Crystal & Space group & Theory & Result \\
\hline
Sc3In & Pm-3m & r2SCAN & unit cell volume (4 atoms) 92.61 Å³ \\
Cu10Mn2Sb4S13 & I-42m & r2SCAN & unit cell volume 1122 Å³; number of formula units Z 2 \\
Fe2NiSi6 & Immm & r2SCAN & unit cell volume 229.9 Å³; number of atoms in the cell 18 \\
palladium(II) sulfide & P42/mmc & r2SCAN & unit cell volume (4 atoms) 75.36 Å³; volume per atom 18.84 Å³ \\
MgZnO2 & P3m1 & r2SCAN & unit cell volume 94.60 Å³; number of formula units Z 2 \\
Ba3OSe2 & C2/c & r2SCAN+rVV10 & unit cell volume (Z = 8) 1557 Å³; volume per atom 32.44 Å³ \\
SrZrNbIr2 & I-4m2 & r2SCAN & unit cell volume 221.1 Å³; number of formula units Z 2; volume per atom 22.11 Å³ \\
Mg3Be2Se4Te & R3m & HISS & unit cell volume (hexagonal axes, Z = 3) 705.7 Å³; volume per atom 23.52 Å³ \\
Ag2HgGeS2Se2 & Fmm2 & PET-OMat-S (machine-learned potential) & unit cell volume (32 atoms) 820.3 Å³; volume per atom 25.63 Å³ \\
L12 NbRh3 & - & B3LYP & unit cell volume (Z = 1) 59.44 Å³ \\
CrW3 & Fm-3m & PBE & unit cell volume (Z = 4) 241.4 Å³; volume per atom 15.09 Å³ \\
hexagonal lanthanum oxysulphide & - & r2SCAN & unit cell volume (Z = 1) 99.20 Å³ \\